When CoSb₂O₆ in P3̄1m is calculated with MACE-MPA-0 (machine-learned potential) (remark: not the ground state), the cell volume V is 109.6 Å³ and the number of atoms in the cell is 9.

We ran LDA on VCrFe in P4/nmm and found that its cell volume V (Z = 2) is 66.68 Å³.

When Rb2CdZnSb2 in P-6m2 is calculated with r2SCAN, the cell volume V (6 atoms) is 214.7 Å³ and the volume per atom is 35.78 Å³.

We ran MACE-MPA-0 (machine-learned potential) on TiSi₂ in Fm3̄m and found that its cell volume V (Z = 4) is 199.0 Å³.

We ran PBEsol on In₄Sb₃Se in Pmm2 and found that its cell volume V (8 atoms) is 216.0 Å³ and its volume per atom is 27.01 Å³.

We ran MACE-MPA-0 (machine-learned potential) on CaPb2 in P63/mmc (remark: doubtful) and found that its cell volume V is 191.7 Å³ and its number of atoms in the cell is 6.

We ran r2SCAN on RuP3O9 in P21/c and found that its cell volume V (Z = 4) is 785.2 Å³.

We ran PBEsol on β-Ge₃N₄ in P6₃/m and found that its cell volume V is 173.0 Å³, its number of atoms in the cell is 14 and its volume per atom is 12.36 Å³.

When CuGaSn₂O₆ in R3 is calculated with MACE-MPA-0 (machine-learned potential), the cell volume V (hexagonal axes, 30 atoms) is 352.7 Å³ and the volume per atom is 11.76 Å³.

We ran HSE06 on L12 ScGa₃ in Pm3̄m and found that its cell volume V (4 atoms) is 68.15 Å³.

When Rb₂PbCd₂Se₄ in C2/m is calculated with r2SCAN, the cell volume V (Z = 2) is 569.4 Å³ and the volume per atom is 31.63 Å³.

We ran PBE on Lu3Pu2B4 in P-3m1 and found that its cell volume V is 143.2 Å³ and its number of formula units Z is 1.

We ran r2SCAN on NaNi30Zn20InGe4 in C2/m and found that its cell volume V is 1322 Å³ and its number of atoms in the cell is 112.

We ran r2SCAN+D3(BJ) on Ag₈In₂Sn in C2/m and found that its cell volume V is 401.5 Å³, its number of formula units Z is 2 and its volume per atom is 18.25 Å³.

We ran PBEsol on low cristobalite (SiO₂) and found that its cell volume V is 179.1 Å³ and its number of atoms in the cell is 12.

We ran HSE06 on La₂Ga₂O₂Se₃S in Pmc2₁ and found that its cell volume V is 398.0 Å³, its number of formula units Z is 2 and its volume per atom is 19.90 Å³.